DFT-r2SCAN gives L12 AuAg3 [Pm-3m, cubic] a unit cell volume of 69.30 Å³, a number of formula units Z of 1 and a volume per atom of 17.33 Å³.